First-principles data

## Ca$_3$H$_5$Cl (space group Cmcm)
r2SCAN meta-GGA results
energy above hull (E$_{hull}$): 26 meV atom⁻¹
cohesive energy E$_c$: 3.15 eV atom⁻¹
calculated density: 2.16 g cm⁻³

## C$_6$H$_6$Li$_2$O$_6$ (space group C2/m)
r2SCAN+rVV10 results
energy above hull (E$_{hull}$): 170 meV atom⁻¹
cohesive energy E$_c$: 4.96 eV atom⁻¹
calculated density: 1.79 g cm⁻³

## Cs5TcO4Cl2 (space group Amm2)
r2SCAN+rVV10 results
energy above hull (E$_{hull}$): 80 meV atom⁻¹
cohesive energy E$_c$: 3.94 eV atom⁻¹
calculated density: 4.31 g cm⁻³

## KYAs$_2$O$_7$ (space group C2)
r2SCAN meta-GGA results
energy above hull (E$_{hull}$): 34 meV atom⁻¹
cohesive energy E$_c$: 4.94 eV atom⁻¹
calculated density: 3.84 g cm⁻³

## BiInMoO$_6$ (space group P$\bar{3}$1c)
r2SCAN meta-GGA results
energy above hull (E$_{hull}$): 134 meV atom⁻¹
cohesive energy E$_c$: 4.78 eV atom⁻¹
calculated density: 7.02 g cm⁻³
DFT+SOC formation energy: -1.677 eV atom⁻¹

## Tl$_2$CoGeO$_6$ (space group R3)
r2SCAN+U results
energy above hull (E$_{hull}$): 47 meV atom⁻¹
calculated density: 9.22 g cm⁻³
DFT+SOC formation energy: -1.228 eV atom⁻¹

## RaPtH6 (space group R-3m)
r2SCAN meta-GGA results
energy above hull (E$_{hull}$): 0.0 meV atom⁻¹
cohesive energy E$_c$: 3.17 eV atom⁻¹
calculated density: 6.89 g cm⁻³
DFT+SOC formation energy: -0.530 eV atom⁻¹

## C$_{20}$H$_{18}$CoN$_6$O$_{10}$ (space group P$\bar{1}$)
r2SCAN+rVV10 results
energy above hull (E$_{hull}$): 166 meV atom⁻¹
cohesive energy E$_c$: 5.14 eV atom⁻¹
calculated density: 1.82 g cm⁻³

## Cs$_2$Rb$_4$ZnFeO$_5$ (space group Cm)
r2SCAN+U results
energy above hull (E$_{hull}$): 0.0 meV atom⁻¹
calculated density: 4.47 g cm⁻³

## RbAgCO$_3$ (space group Ibca)
r2SCAN meta-GGA results
energy above hull (E$_{hull}$): 0.0 meV atom⁻¹
cohesive energy E$_c$: 4.70 eV atom⁻¹
calculated density: 4.48 g cm⁻³

## KTlCaBr$_6$ (space group P$\bar{3}$1c)
r2SCAN+rVV10 results
energy above hull (E$_{hull}$): 24 meV atom⁻¹
cohesive energy E$_c$: 3.06 eV atom⁻¹
calculated density: 4.02 g cm⁻³
DFT+SOC formation energy: -1.447 eV atom⁻¹

## LiMn$_2$F$_6$ (space group C2)
r2SCAN+U results
energy above hull (E$_{hull}$): 73 meV atom⁻¹
calculated density: 3.54 g cm⁻³

## CaMnTi2O6 (space group P42mc)
r2SCAN+U results
energy above hull (E$_{hull}$): 14 meV atom⁻¹
calculated density: 4.41 g cm⁻³

## TlCm$_3$O$_6$ (space group Cmc2$_1$)
r2SCAN meta-GGA results
energy above hull (E$_{hull}$): 7 meV atom⁻¹
cohesive energy E$_c$: 5.87 eV atom⁻¹
calculated density: 11.26 g cm⁻³
total magnetization: 0.00 μB per formula unit
DFT+SOC formation energy: -2.797 eV atom⁻¹

## KZnInSe$_3$ (space group P2$_1$/m)
r2SCAN+rVV10 results
energy above hull (E$_{hull}$): 57 meV atom⁻¹
cohesive energy E$_c$: 3.18 eV atom⁻¹
calculated density: 4.70 g cm⁻³

## Rb$_2$MoBr$_2$F$_4$ (space group I4/mmm)
r2SCAN+U+rVV10 results
energy above hull (E$_{hull}$): 0.0 meV atom⁻¹
calculated density: 3.66 g cm⁻³